DFT results

ZnSeO3·H2O [P2_1/c], hole-type charge carriers / r2SCAN + spin-orbit coupling / maximum PF/τ at room temperature: 19 ×10¹⁰ W/(m K² s) / maximum PF/τ at 600 K: 32 ×10¹⁰ W/(m K² s) / maximum PF/τ at 900 K: 37 ×10¹⁰ W/(m K² s)